When AlMg5La6 (space group Cmmm, no. 65) is calculated with DFT (r2SCAN), the shear modulus G is 21.5 GPa, the Young's modulus (Y) is 53.8 GPa, the negative ratio of transverse to axial strain is 0.25, the D_calc is 4.42 g/cm³, the hydrostatic bulk modulus is 36.0 GPa and the A_U is 2.7. When ordered V3W0.5Mo0.5 (space group Amm2, no. 38) is calculated with DFT (r2SCAN), the shear modulus G is 60.3 GPa, the Young's modulus (Y) is 164 GPa, the negative ratio of transverse to axial strain is 0.36, the D_calc is 8.73 g/cm³, the hydrostatic bulk modulus is 191 GPa and the A_U is 0.64. We ran DFT (r2SCAN) on PuOF (space group P4/nmm) and found that its shear modulus G is 50.6 GPa, its Young's modulus (Y) is 133 GPa, its negative ratio of transverse to axial strain is 0.32, its D_calc is 10.2 g/cm³, its hydrostatic bulk modulus is 122 GPa and its A_U is 0.57. When PuOF (fcc, Fm-3m) is measured, the density is 9.76 g/cm³. We ran DFT (r2SCAN) on ZnRhY (space group Pnma, no. 62) and found that its shear modulus G is 31.3 GPa, its Young's modulus (Y) is 85.6 GPa, its negative ratio of transverse to axial strain is 0.37, its D_calc is 7.62 g/cm³, its hydrostatic bulk modulus is 109 GPa and its A_U is 0.76. When La2Au3Al4Si2 (space group Cmmm) is calculated with DFT (r2SCAN), the shear modulus G is 54.2 GPa, the Young's modulus (Y) is 139 GPa, the negative ratio of transverse to axial strain is 0.28, the D_calc is 7.69 g/cm³, the hydrostatic bulk modulus is 105 GPa and the A_U is 0.10. When La2In3Al (space group Fmmm) is calculated with DFT (r2SCAN), the shear modulus G is 33.6 GPa, the Young's modulus (Y) is 83.9 GPa, the negative ratio of transverse to axial strain is 0.25, the D_calc is 6.55 g/cm³, the hydrostatic bulk modulus is 49.2 GPa and the A_U is 3.5. When K6Na2MnW6O24·12H2O (space group R-3m, no. 166) is calculated with r2SCAN+U, the shear modulus G is 12.1 GPa, the Young's modulus (Y) is 32.8 GPa, the negative ratio of transverse to axial strain is 0.35, the D_calc is 3.77 g/cm³, the hydrostatic bulk modulus is 36.2 GPa and the A_U is 0.37. When TiMnBa2O6 (space group R3m, no. 160) is calculated with DFT (r2SCAN), the shear modulus G is 72 GPa and the Young's modulus (Y) is 183 GPa.